At the r2SCAN level, TiV2C2 [R-3m] shows a volume-specific absorption cross-section σ$_{abs}$/V of a small sphere in H₂O (400–700 nm) of 13 μm²/μm³ and a volume-specific absorption cross-section σ$_{abs}$/V of a small sphere in H₂O (700–1350 nm) of 4.1 μm²/μm³.
According to r2SCAN, Pd$_9$Hf$_2$Sc [P4/mmm] has a volume-specific absorption cross-section σ$_{abs}$/V of a small sphere in H₂O (400–700 nm) of 6.3 μm²/μm³ and a volume-specific absorption cross-section σ$_{abs}$/V of a small sphere in H₂O (700–1350 nm) of 1.1 μm²/μm³.
At the r2SCAN level, Zn$_{15}$Ni$_2$La$_2$ [R$\bar{3}$m] shows a volume-specific absorption cross-section σ$_{abs}$/V of a small sphere in H₂O (400–700 nm) of 15 μm²/μm³ and a volume-specific absorption cross-section σ$_{abs}$/V of a small sphere in H₂O (700–1350 nm) of 4.2 μm²/μm³.
According to r2SCAN, Cu$_3$Si [P6$_3$/mmc] has a volume-specific absorption cross-section σ$_{abs}$/V of a small sphere in H₂O (400–700 nm) of 17 μm²/μm³ and a volume-specific absorption cross-section σ$_{abs}$/V of a small sphere in H₂O (700–1350 nm) of 6.5 μm²/μm³.